Compound & Space group & Functional & Real permittivity ε′ at 633 nm & Imaginary part of the relative permittivity at 633 nm \\
\hline
B2 Cr1 Zr1 & Amm2, No. 38 & r²SCAN & 5.5 & 27 \\